Within DFT-r2SCAN, AuPt₂Y₂ (space group P4/mbm) is found to have an energy above the convex hull of 17 meV/atom, a cohesive energy per atom of 5.77 eV/atom, an electronic DOS g(E_F) of 0.53 per eV per atom, an unrenormalized Sommerfeld coefficient γ_0 of 6.20 mJ/(mol K²), a crystallographic density D_x of 11.97 g/cc and a formation energy per atom including spin-orbit coupling of -1.135 eV/atom. Th2Zn17-type Sm2Fe15Al2 (space group R-3m) was studied in DFT-r2SCAN, where its energy above the convex hull equals 82 meV/atom, its electronic DOS g(E_F) equals 0.68 per eV per atom, its unrenormalized Sommerfeld coefficient γ_0 equals 30.2 mJ/(mol K²), its crystallographic density D_x equals 7.33 g/cc and its net magnetisation without the 4f contribution equals 36.91 μB per formula unit. Within r²SCAN+rVV10, LaGaI (space group P-3m1) is found to have an energy above the convex hull of 0.0 meV/atom, a cohesive energy per atom of 4.21 eV/atom, an electronic DOS g(E_F) of 0.14 per eV per atom, an unrenormalized Sommerfeld coefficient γ_0 of 0.99 mJ/(mol K²), a crystallographic density D_x of 5.76 g/cc and a formation energy per atom including spin-orbit coupling of -1.301 eV/atom. Within DFT-r2SCAN, Sn₂AuPdCa (space group P4/nmm) is found to have an energy above the convex hull of 87 meV/atom, a cohesive energy per atom of 3.82 eV/atom, an electronic DOS g(E_F) of 0.41 per eV per atom, an unrenormalized Sommerfeld coefficient γ_0 of 4.75 mJ/(mol K²), a crystallographic density D_x of 8.36 g/cc and a formation energy per atom including spin-orbit coupling of -0.597 eV/atom. Y₄GaC₂Bi (space group P6̄m2) was studied in DFT-r2SCAN, where its energy above the convex hull equals 109 meV/atom, its cohesive energy per atom equals 5.21 eV/atom, its electronic DOS g(E_F) equals 0.20 per eV per atom, its unrenormalized Sommerfeld coefficient γ_0 equals 3.68 mJ/(mol K²), its crystallographic density D_x equals 6.16 g/cc and its formation energy per atom including spin-orbit coupling equals -0.604 eV/atom. Within DFT-r2SCAN, RhMnRbAs₂ (space group I4̄m2) is found to have an energy above the convex hull of 83 meV/atom, a cohesive energy per atom of 3.61 eV/atom, an electronic DOS g(E_F) of 0.34 per eV per atom, an unrenormalized Sommerfeld coefficient γ_0 of 4.05 mJ/(mol K²) and a crystallographic density D_x of 5.73 g/cc. Within DFT-r2SCAN, In₃RuSc₆ (space group P2₁/m) is found to have an energy above the convex hull of 53 meV/atom, a cohesive energy per atom of 4.26 eV/atom, an electronic DOS g(E_F) of 0.51 per eV per atom, an unrenormalized Sommerfeld coefficient γ_0 of 12.1 mJ/(mol K²) and a crystallographic density D_x of 5.51 g/cc. Within DFT-r2SCAN, In₃Cu (space group Pnma) is found to have an energy above the convex hull of 79 meV/atom, a cohesive energy per atom of 2.75 eV/atom, an electronic DOS g(E_F) of 0.36 per eV per atom, an unrenormalized Sommerfeld coefficient γ_0 of 3.36 mJ/(mol K²) and a crystallographic density D_x of 7.82 g/cc. V₇Ta₆ (space group R3̄m) was studied in DFT-r2SCAN, where its energy above the convex hull equals 20 meV/atom, its cohesive energy per atom equals 6.28 eV/atom, its electronic DOS g(E_F) equals 1.06 per eV per atom, its unrenormalized Sommerfeld coefficient γ_0 equals 32.6 mJ/(mol K²), its crystallographic density D_x equals 11.83 g/cc and its formation energy per atom including spin-orbit coupling equals -0.098 eV/atom. CoFeTi₂ (space group P4/mmm) was studied in DFT-r2SCAN, where its energy above the convex hull equals 1 meV/atom, its cohesive energy per atom equals 5.01 eV/atom, its electronic DOS g(E_F) equals 0.43 per eV per atom, its unrenormalized Sommerfeld coefficient γ_0 equals 4.08 mJ/(mol K²) and its crystallographic density D_x equals 6.59 g/cc. MoCrB2 (space group I-4m2) was studied in DFT-r2SCAN, where its energy above the convex hull equals 16 meV/atom, its cohesive energy per atom equals 5.83 eV/atom, its electronic DOS g(E_F) equals 0.30 per eV per atom, its unrenormalized Sommerfeld coefficient γ_0 equals 2.84 mJ/(mol K²) and its crystallographic density D_x equals 7.45 g/cc. Within r²SCAN+rVV10, Bi₃Sn₂Ba₃ (space group C2/m) is found to have an energy above the convex hull of 53 meV/atom, a cohesive energy per atom of 3.47 eV/atom, an electronic DOS g(E_F) of 0.49 per eV per atom, an unrenormalized Sommerfeld coefficient γ_0 of 9.36 mJ/(mol K²), a crystallographic density D_x of 7.07 g/cc and a formation energy per atom including spin-orbit coupling of -0.822 eV/atom. Al₃PtPd₂ (space group P4/mmm) was studied in DFT-r2SCAN, where its energy above the convex hull equals 71 meV/atom, its cohesive energy per atom equals 5.04 eV/atom, its electronic DOS g(E_F) equals 0.30 per eV per atom, its unrenormalized Sommerfeld coefficient γ_0 equals 4.20 mJ/(mol K²), its crystallographic density D_x equals 9.47 g/cc and its formation energy per atom including spin-orbit coupling equals -0.914 eV/atom. Within DFT-r2SCAN, Sc₄AsTe₃ (space group I4/mmm) is found to have an energy above the convex hull of 87 meV/atom, a cohesive energy per atom of 4.58 eV/atom, an electronic DOS g(E_F) of 0.49 per eV per atom, an unrenormalized Sommerfeld coefficient γ_0 of 9.20 mJ/(mol K²), a crystallographic density D_x of 5.42 g/cc and a formation energy per atom including spin-orbit coupling of -1.350 eV/atom. Within DFT-r2SCAN, Fe₉Se₈ (space group P4mm) is found to have an energy above the convex hull of 37 meV/atom, a cohesive energy per atom of 4.01 eV/atom, an electronic DOS g(E_F) of 0.24 per eV per atom, an unrenormalized Sommerfeld coefficient γ_0 of 9.7 mJ/(mol K²) and a crystallographic density D_x of 5.39 g/cc. InSc₆As₂Te₃ (space group C2/m) was studied in DFT-r2SCAN, where its energy above the convex hull equals 84 meV/atom, its cohesive energy per atom equals 4.52 eV/atom, its electronic DOS g(E_F) equals 0.40 per eV per atom, its unrenormalized Sommerfeld coefficient γ_0 equals 11.3 mJ/(mol K²), its crystallographic density D_x equals 5.33 g/cc and its formation energy per atom including spin-orbit coupling equals -1.261 eV/atom. Within DFT-r2SCAN, Pd₂Sc₃Y₂ (space group C2/m) is found to have an energy above the convex hull of 35 meV/atom, a cohesive energy per atom of 4.60 eV/atom, an electronic DOS g(E_F) of 0.92 per eV per atom, an unrenormalized Sommerfeld coefficient γ_0 of 15.12 mJ/(mol K²) and a crystallographic density D_x of 5.27 g/cc. In15Bi4Sb (space group P4/mmm) was studied in r²SCAN+rVV10, where its energy above the convex hull equals 77 meV/atom, its cohesive energy per atom equals 2.59 eV/atom, its electronic DOS g(E_F) equals 0.47 per eV per atom, its unrenormalized Sommerfeld coefficient γ_0 equals 22.4 mJ/(mol K²), its crystallographic density D_x equals 8.11 g/cc and its formation energy per atom including spin-orbit coupling equals 0.035 eV/atom. Al₂CaGe₂ (space group P6₃/mmc) was studied in DFT-r2SCAN, where its energy above the convex hull equals 41 meV/atom, its cohesive energy per atom equals 3.85 eV/atom, its electronic DOS g(E_F) equals 0.11 per eV per atom, its unrenormalized Sommerfeld coefficient γ_0 equals 1.25 mJ/(mol K²) and its crystallographic density D_x equals 3.67 g/cc. Mo₄W₃V₄ (space group C2/m) was studied in DFT-r2SCAN, where its energy above the convex hull equals 15 meV/atom, its cohesive energy per atom equals 6.02 eV/atom, its electronic DOS g(E_F) equals 0.51 per eV per atom, its unrenormalized Sommerfeld coefficient γ_0 equals 13.3 mJ/(mol K²), its crystallographic density D_x equals 11.6 g/cc and its formation energy per atom including spin-orbit coupling equals -0.098 eV/atom. Within DFT-r2SCAN, MoW₃ (space group R3̄m) is found to have an energy above the convex hull of 3 meV/atom, a cohesive energy per atom of 7.38 eV/atom, an electronic DOS g(E_F) of 0.42 per eV per atom, an unrenormalized Sommerfeld coefficient γ_0 of 3.92 mJ/(mol K²), a crystallographic density D_x of 16.96 g/cc and a formation energy per atom including spin-orbit coupling of 0.005 eV/atom. Within DFT-r2SCAN, Au₅Sb (space group C2/m) is found to have an energy above the convex hull of 91 meV/atom, a cohesive energy per atom of 3.20 eV/atom, an electronic DOS g(E_F) of 0.29 per eV per atom, an unrenormalized Sommerfeld coefficient γ_0 of 4.02 mJ/(mol K²), a crystallographic density D_x of 16.28 g/cc and a formation energy per atom including spin-orbit coupling of 0.088 eV/atom. Within DFT-r2SCAN, Pt₆Ni₂Fe (space group Fmmm) is found to have an energy above the convex hull of 0.0 meV/atom, a cohesive energy per atom of 5.56 eV/atom, an electronic DOS g(E_F) of 0.54 per eV per atom, an unrenormalized Sommerfeld coefficient γ_0 of 11.52 mJ/(mol K²), a crystallographic density D_x of 17.69 g/cc and a formation energy per atom including spin-orbit coupling of -0.205 eV/atom. Zr4ZnGa3 (space group Pmm2) was studied in DFT-r2SCAN, where its energy above the convex hull equals 28 meV/atom, its cohesive energy per atom equals 4.69 eV/atom, its electronic DOS g(E_F) equals 0.64 per eV per atom, its unrenormalized Sommerfeld coefficient γ_0 equals 12.08 mJ/(mol K²) and its crystallographic density D_x equals 6.91 g/cc.